At the SCAN level, LaZn$_{2}$Ge$_{2}$ (C2/m, no. 12) shows an electronic density of states near the Fermi level (within about 0.2 eV) of 0.360 states/eV per atom.
At the r²SCAN+D3 level, YNiAl2 (Cmcm) shows a ΔH$_{f}$ of -0.68 eV atom⁻¹.
At the r²SCAN+rVV10 level, MgHgTe2 (I-42d) shows a bulk modulus of 41 GPa.
According to r²SCAN+rVV10, K$_{2}$Cd$_{2}$OSe$_{2}$ (C2/m, no. 12) has a main component V$_{zz}$ of the EFG tensor at O of 10.9 ×10²¹ V/m², an EFG asymmetry parameter η at the O site of 0.03, an unsigned quadrupole coupling constant (QCC) of O of 6.75 MHz, a maximum oxygen nuclear quadrupole resonance (NQR) frequency of 2.03 MHz, a main component V$_{zz}$ of the EFG tensor at Se of -6.23 ×10²¹ V/m² and an EFG asymmetry parameter η at the Se site of 0.59.